Calculated properties

At the r2SCAN+rVV10 level, KLiIrBr6 (P-31c, #163) shows an E above hull of 73 meV per atom, a cohesive energy of the solid of 3.06 eV/atom, an electronic DOS g(EF) of 0.37 per eV per atom, a Sommerfeld parameter γ from the bare DOS at EF of 7.74 mJ/(mol K²), a theoretical density of 4.41 g cm⁻³ and an energy of formation including the spin-orbit interaction of -0.958 eV/atom.
At the r²SCAN level, Zr2Mn3Ga (R-3m, #166) shows an E above hull of 23 meV per atom, a cohesive energy of the solid of 4.29 eV/atom, an electronic DOS g(EF) of 0.71 per eV per atom, a Sommerfeld parameter γ from the bare DOS at EF of 10.02 mJ/(mol K²) and a theoretical density of 6.86 g cm⁻³.
According to r²SCAN, half-Heusler hafnium nickel tin (HfNiSn) has a heat capacity at constant volume (50 K) of 20.1 J/(mol K), a heat capacity at constant volume (100 K) of 48.0 J/(mol K), a heat capacity at constant volume (200 K) of 66.0 J/(mol K), a heat capacity at constant volume (298 K) of 70.8 J/(mol K), a heat capacity at constant volume (600 K) of 73.8 J/(mol K) and a heat capacity at constant volume (1000 K) of 74.4 J/(mol K).
At the r²SCAN level, Mg17AgZn11 (Cm, #8) shows an E above hull of 34 meV per atom, a cohesive energy of the solid of 1.74 eV/atom, an electronic DOS g(EF) of 0.31 per eV per atom, a Sommerfeld parameter γ from the bare DOS at EF of 21.5 mJ/(mol K²) and a theoretical density of 3.89 g cm⁻³.
At the r²SCAN level, V2Ru3Si (Cmmm, #65) shows an E above hull of 23 meV per atom, a cohesive energy of the solid of 6.00 eV/atom, an electronic DOS g(EF) of 0.53 per eV per atom, a Sommerfeld parameter γ from the bare DOS at EF of 7.50 mJ/(mol K²) and a theoretical density of 9.20 g cm⁻³.
According to r²SCAN, Cu9Al4 with 18 of 36 Cu atoms replaced by Zn and 2 of 16 Al atoms by In (remark: it fails the test of stability) has a volumetric change from elements to compound of -2.78 %, a formation enthalpy ΔHf of -0.0756 eV/atom and a formation energy relative to competing phases of 0.0777 eV/atom.
At the r²SCAN level, La2Pd4GaP3 (P-4m2) shows an E above hull of 82 meV per atom, a cohesive energy of the solid of 4.77 eV/atom, an electronic DOS g(EF) of 0.40 per eV per atom, a Sommerfeld parameter γ from the bare DOS at EF of 9.5 mJ/(mol K²) and a theoretical density of 7.89 g cm⁻³.
At the PBEsol+DMFT level, iron tetranitride (FeN4) (P-1, #2) (-2% equibiaxial strain in (001)) shows a linear specific heat coefficient γ of 5.010 mJ/(mol K²).
According to r²SCAN, Ni2Rh4IrPt (P4/mmm, #123) has an E above hull of 35 meV per atom, a cohesive energy of the solid of 5.50 eV/atom, an electronic DOS g(EF) of 1.21 per eV per atom, a Sommerfeld parameter γ from the bare DOS at EF of 22.80 mJ/(mol K²), a theoretical density of 14.26 g cm⁻³ and an energy of formation including the spin-orbit interaction of -0.019 eV/atom.
Measurements on CuO (C2/c) find a linear thermal expansion coefficient of 9.3 10⁻⁶/K (mean), a heat capacity of 44.4 J/(mol K) (298 K) and a standard entropy of 42.68 J/(mol K) (298 K). At the PET-OMAD-S (machine-learned potential) level, cupric oxide (CuO) (P4_2/mmc, #131) shows a lowest q = 0 optical phonon frequency ν_opt (minus sign if imaginary) of 162.4 cm⁻¹, a mean linear thermal expansivity at 300 K of 5.743 10⁻⁶/K, an overall Grueneisen parameter (T = 300 K) of 0.750, a Cp(300 K) of 41.22 J/(mol K) and an entropy at 298.15 K of 47.00 J/(mol K).
According to PBEsol+DMFT, Ni8N (Fm-3m, #225) has a linear specific heat coefficient γ of 86.211 mJ/(mol K²).
According to r²SCAN, Ca6Pd2Ga (Immm, #71) has an E above hull of 44 meV per atom, a cohesive energy of the solid of 3.08 eV/atom, an electronic DOS g(EF) of 0.58 per eV per atom, a Sommerfeld parameter γ from the bare DOS at EF of 12.24 mJ/(mol K²) and a theoretical density of 3.38 g cm⁻³.
At the PBEsol+DMFT level, CrW3C2N2 (P-6m2) shows a linear specific heat coefficient γ of 10.144 mJ/(mol K²).
At the r2SCAN, harmonic level, platinum digermanide (PtGe2) (Pnnm, #58) shows a ratio of upper to lower edge energy of the lowest-energy phonon gap with the r2SCAN meta-GGA (taken as 1 if gapless) of 1, a ZPVE (r²SCAN) of 28.1 meV per atom and a r2SCAN vibrational entropy at 298 K of 107.7 J/(mol K).
At the r2SCAN+rVV10 level, glassy Te43Ge31S17Si9 (remark: a learned potential made the glass) shows a vibrational entropy (300 K) of 4.86 k_B per atom and a ZPE of 29.7 meV per atom.
According to r²SCAN, monoclinic Ba2BiSbO6 has a heat capacity at constant volume (50 K) of 63 J/(mol K), a heat capacity at constant volume (100 K) of 122 J/(mol K), a heat capacity at constant volume (200 K) of 184 J/(mol K), a heat capacity at constant volume (298 K) of 212 J/(mol K), a heat capacity at constant volume (600 K) of 238 J/(mol K) and a heat capacity at constant volume (1000 K) of 245 J/(mol K).
According to PBEsol+DMFT, the (11-20) facet of HfNi2As2 (P-3m1, #164) (7.9 Å thin film) has a linear specific heat coefficient γ of 9.475 mJ/(mol K²).
According to r2SCAN+rVV10, Te2Se (P6_3mc, #186) has a vibrational contribution to the entropy at 50 K of 27.3 J/(mol K), a vibrational contribution to the entropy at 100 K of 64.2 J/(mol K), a vibrational contribution to the entropy at 200 K of 111.0 J/(mol K), a vibrational contribution to the entropy at 298 K of 140.1 J/(mol K), a vibrational contribution to the entropy at 600 K of 191.7 J/(mol K) and a vibrational contribution to the entropy at 1000 K of 229.8 J/(mol K).
According to r²SCAN, InGa7N8 (Cm) has a heat capacity at constant volume (50 K) of 34 J/(mol K), a heat capacity at constant volume (100 K) of 109 J/(mol K), a heat capacity at constant volume (200 K) of 216 J/(mol K), a heat capacity at constant volume (298 K) of 285 J/(mol K), a heat capacity at constant volume (600 K) of 362 J/(mol K) and a heat capacity at constant volume (1000 K) of 386 J/(mol K).
At the PBEsol+DMFT level, BaTiAs2 (P6_3/mmc, #194) (in the BaHfAs2 lattice) shows a linear specific heat coefficient γ of 2.460 mJ/(mol K²).
At the r²SCAN level, Hf3B4 (Immm, #71) shows a heat capacity at constant volume (50 K) of 19.6 J/(mol K), a heat capacity at constant volume (100 K) of 53.2 J/(mol K), a heat capacity at constant volume (200 K) of 97.3 J/(mol K), a heat capacity at constant volume (298 K) of 126.7 J/(mol K), a heat capacity at constant volume (600 K) of 159.6 J/(mol K) and a heat capacity at constant volume (1000 K) of 168.7 J/(mol K).
According to r2SCAN+rVV10, Cd2As3I (C2/c, #15) has a heat capacity at constant volume (50 K) of 69.0 J/(mol K), a heat capacity at constant volume (100 K) of 109.8 J/(mol K), a heat capacity at constant volume (200 K) of 136.2 J/(mol K), a heat capacity at constant volume (298 K) of 143.4 J/(mol K), a heat capacity at constant volume (600 K) of 148.2 J/(mol K) and a heat capacity at constant volume (1000 K) of 148.8 J/(mol K).
At the PBEsol+DMFT level, TaW5Mo4 (P4/mmm) (+3% biaxial strain in the (001) plane) shows a linear specific heat coefficient γ of 12.68 mJ/(mol K²).
According to r²SCAN, Y3CoAl (C2/m, #12) has an E above hull of 90 meV per atom, a cohesive energy of the solid of 4.31 eV/atom, an electronic DOS g(EF) of 0.67 per eV per atom, a Sommerfeld parameter γ from the bare DOS at EF of 7.95 mJ/(mol K²) and a theoretical density of 4.72 g cm⁻³.
According to r²SCAN, Cr2Pd6Pt (Fmmm, #69) has an E above hull of 18 meV per atom, a cohesive energy of the solid of 4.30 eV/atom, an electronic DOS g(EF) of 1.06 per eV per atom, a Sommerfeld parameter γ from the bare DOS at EF of 22.59 mJ/(mol K²), a theoretical density of 11.74 g cm⁻³ and an energy of formation including the spin-orbit interaction of -0.160 eV/atom.
At the r²SCAN level, ErMg2 (P63/mmc) shows an E above hull of 0.0 meV per atom, an electronic DOS g(EF) of 0.84 per eV per atom, a Sommerfeld parameter γ from the bare DOS at EF of 5.97 mJ/(mol K²) and a theoretical density of 4.72 g cm⁻³.
According to PBEsol+DMFT, Ru2AgGa4 (I4/mmm, #139) has a linear specific heat coefficient γ of 7.476 mJ/(mol K²).
At the r²SCAN level, Sr2PdCuAs4 (Amm2, #38) shows an E above hull of 23 meV per atom, a cohesive energy of the solid of 3.67 eV/atom, an electronic DOS g(EF) of 0.41 per eV per atom, a Sommerfeld parameter γ from the bare DOS at EF of 7.76 mJ/(mol K²) and a theoretical density of 6.19 g cm⁻³.
According to r²SCAN, Ti2PdPt5 (Pbam, #55) has an E above hull of 4 meV per atom, a cohesive energy of the solid of 6.12 eV/atom, an electronic DOS g(EF) of 0.21 per eV per atom, a Sommerfeld parameter γ from the bare DOS at EF of 3.92 mJ/(mol K²), a theoretical density of 16.28 g cm⁻³ and an energy of formation including the spin-orbit interaction of -0.869 eV/atom.
According to PBEsol+DMFT, HfCrIr2 (P2/m, #10) has a linear specific heat coefficient γ of 12.008 mJ/(mol K²).
At the PBEsol+DMFT level, the (100) surface of FeGe2 (I4/mcm) (5.8 Å film) shows a linear specific heat coefficient γ of 30.12 mJ/(mol K²).
At the PET-OMAD-S (machine-learned potential) level, SnGeSi4 (Imm2, #44) shows a lowest q = 0 optical phonon frequency ν_opt (minus sign if imaginary) of 70.29 cm⁻¹, a mean linear thermal expansivity at 300 K of 2.701 10⁻⁶/K, an overall Grueneisen parameter (T = 300 K) of 0.373, a Cp(300 K) of 128.94 J/(mol K) and an entropy at 298.15 K of 160.08 J/(mol K).